Computed values

Formula & Space group & Functional & Result \\
\hline
Gd2HgO4 & C2/m & r2SCAN & electron density of states mass 1.4 m_e; effective density of conduction states at 300 K 4.1e+19 per cm³; distance to the next conduction band of its spin 0.24 eV; hole mass 5.6 m_e; hole density of states mass 14 m_e; effective density of valence states at 300 K 1.2e+21 per cm³ \\
C13H15Cl2NO3Ru & P-1 & r²SCAN+rVV10 & electron density of states mass 6.7 m_e; effective density of conduction states at 300 K 4.3e+20 per cm³; distance to the next conduction band 0.00 eV; hole mass 11 m_e; hole density of states mass 9.5 m_e; effective density of valence states at 300 K 7.4e+20 per cm³ \\
Br4F2Rb2Te & C2/m & r²SCAN+rVV10 & electron density of states mass 3.3 m_e; effective density of conduction states at 300 K 1.5e+20 per cm³; distance to the next conduction band 0.51 eV; hole mass 1.7 m_e; hole density of states mass 6.8 m_e; effective density of valence states at 300 K 4.5e+20 per cm³ \\
BaN2SrZn & I4mm & r2SCAN & electron density of states mass 1.5 m_e; effective density of conduction states at 300 K 4.4e+19 per cm³; distance to the next conduction band 1.24 eV; hole mass 0.98 m_e; hole density of states mass 2.2 m_e; effective density of valence states at 300 K 8.1e+19 per cm³ \\
P2Se6Sr2 & P21/c & r²SCAN+rVV10 & electron density of states mass 2.9 m_e; effective density of conduction states at 300 K 1.2e+20 per cm³; distance to the next conduction band 0.00 eV; hole mass 1.7 m_e; hole density of states mass 1.9 m_e; effective density of valence states at 300 K 6.5e+19 per cm³ \\
La2O6ScV & P21/c & r²SCAN+U & electron density of states mass 3.4 m_e; effective density of conduction states at 300 K 1.6e+20 per cm³; distance to the next conduction band of its spin 0.91 eV; hole mass 15 m_e; hole density of states mass 17 m_e; effective density of valence states at 300 K 1.8e+21 per cm³ \\
C8H13ClN4O3 & C2 & r²SCAN+rVV10 & electron density of states mass 14 m_e; effective density of conduction states at 300 K 1.3e+21 per cm³; distance to the next conduction band 0.00 eV; hole mass 30 m_e; hole density of states mass 17 m_e; effective density of valence states at 300 K 1.8e+21 per cm³ \\
BaN10Si7 & Pc & r2SCAN & electron density of states mass 0.89 m_e; effective density of conduction states at 300 K 2.1e+19 per cm³; distance to the next conduction band 0.38 eV; hole mass 2.7 m_e; hole density of states mass 3.5 m_e; effective density of valence states at 300 K 1.6e+20 per cm³ \\
Cr4Mn5O12 & P-1 & r²SCAN+U & electron density of states mass 5.5 m_e; effective density of conduction states at 300 K 3.2e+20 per cm³; distance to the next conduction band of its spin 0.01 eV; distance to the conduction bottom of the other spin 1.39 eV; hole mass 3.6 m_e; hole density of states mass 2.7 m_e \\